DFT (PBEsol) gives scandium nitride (ScN) in P6̄m2, #187 a unit cell volume (Z = 1) of 22.98 Å³ and a volume per atom of 11.49 Å³.
HSE06 hybrid DFT gives Nb₃Ru₅Ni₄ in Pmmm, #47 a unit cell volume (Z = 1) of 159.0 Å³ and a volume per atom of 13.25 Å³.
r2SCAN+rVV10 gives Ta2IrS6 in C2/m a unit cell volume (18 atoms) of 345.4 Å³.
PET-OMAD-S (machine-learned potential) predicts that HfTiB₄ in P6/mmm, #191 has a unit cell volume of 54.40 Å³ and a number of formula units Z of 1.
PET-MAD-S 1.6 (machine-learned potential) gives Ca2Zn2SeTe3 in Cm a unit cell volume of 476.5 Å³ and a number of formula units Z of 2.
PBE0 predicts that Pd₂Cl₅F₃ in Cm, #8 has a unit cell volume (20 atoms) of 397.2 Å³ and a volume per atom of 19.86 Å³.
r2SCAN meta-GGA predicts that HfNbCSb in P6₃mc, #186 has a unit cell volume of 133.1 Å³ and a number of formula units Z of 2.
SevenNet-0+D3(BJ) (machine-learned potential) gives CdAlAsSe in R3m, #160 a unit cell volume (hexagonal axes) of 300.0 Å³ and a number of formula units Z of 3.
DFT (PBEsol) gives TaVCo in Ima2, #46 a unit cell volume of 164.3 Å³ and a number of formula units Z of 4.
DFT-LDA predicts that PtTe in P6₃/mmc, #194 has a unit cell volume of 85.24 Å³, a number of atoms in the cell of 4 and a volume per atom of 21.31 Å³.
PET-OMat-S (machine-learned potential) predicts that Sc4NiPt3Cu4Sn4 in P-43m has a unit cell volume of 271.2 Å³, a number of formula units Z of 1 and a volume per atom of 16.95 Å³.
r2SCAN+rVV10 predicts that CsBaPSe4 in P21/m has a unit cell volume of 456.8 Å³ and a number of atoms in the cell of 14.
r2SCAN meta-GGA gives Zr₆C₅ in C2/c, #15 a unit cell volume (44 atoms) of 631.0 Å³.
r2SCAN meta-GGA gives Cu₃AgIn₃Sn in Pmm2, #25 a unit cell volume of 148.6 Å³ and a number of atoms in the cell of 8.
DFT (PBEsol) predicts that KLaTi₂O₆ in Fm3̄m, #225 has a unit cell volume (Z = 4) of 469.7 Å³.
optB88-vdW gives Ge₃O₄ in P2₁/c, #14 a unit cell volume of 193.2 Å³, a number of atoms in the cell of 14 and a volume per atom of 13.80 Å³.
DFT (PBE) gives HfSiC₂ in R3m, #160 a unit cell volume (hexagonal axes) of 160.4 Å³ and a number of atoms in the cell of 12.
r2SCAN meta-GGA predicts that Zr2Al3Ni in R-3m has a unit cell volume (hexagonal axes, 18 atoms) of 297.9 Å³.
SevenNet-l3i5 (machine-learned potential) gives Na₄SiGeS₅O in Cm, #8 a unit cell volume of 561.0 Å³, a number of formula units Z of 2 and a volume per atom of 23.38 Å³.
PBE+U gives Li₆Mn₅SbO₁₂ in C2/m, #12 a unit cell volume (Z = 2) of 521.8 Å³ and a volume per atom of 10.87 Å³.
r2SCAN+rVV10 predicts that beta-strontium cyanamide has a unit cell volume (hexagonal axes) of 203.6 Å³ and a number of formula units Z of 3.
DFT (PBEsol) predicts that LuCo₃B₂ in P6/mmm, #191 has a unit cell volume (6 atoms) of 61.70 Å³.
DFT-LDA gives Heusler TiCu2In in Fm-3m a unit cell volume (Z = 4) of 225.9 Å³ and a volume per atom of 14.12 Å³.
DFT-LDA predicts that ScFe6Ga6 in Immm has a unit cell volume of 332.1 Å³ and a number of formula units Z of 2.
PW91 predicts that TiZrO4 in Cmmm has a unit cell volume of 142.3 Å³ and a number of atoms in the cell of 12.
DFT-LDA predicts that 2H-YCuO2 in P63/mmc has a unit cell volume (8 atoms) of 117.1 Å³.
r2SCAN meta-GGA predicts that LiVB₄ in P6/mmm, #191 has a unit cell volume of 101.2 Å³, a number of formula units Z of 2 and a volume per atom of 8.430 Å³.
r2SCAN meta-GGA gives CaIr₂SiGe in I4mm, #107 a unit cell volume of 173.2 Å³ and a number of formula units Z of 2.
DFT-LDA gives Mg₃Sc₃Zn₂Al in P6̄2m, #189 a unit cell volume (9 atoms) of 169.1 Å³.
PET-OMAD-S (machine-learned potential) predicts that β-magnesium silicide has a unit cell volume (12 atoms) of 252.7 Å³ and a volume per atom of 21.06 Å³.
r2SCAN meta-GGA predicts that ScAlTiO₅ in Pnma, #62 has a unit cell volume (Z = 4) of 361.9 Å³ and a volume per atom of 11.31 Å³.
MACE-MPA-0 (machine-learned potential) gives V2Cr2Mo in Amm2 a unit cell volume of 264.3 Å³ and a number of atoms in the cell of 20.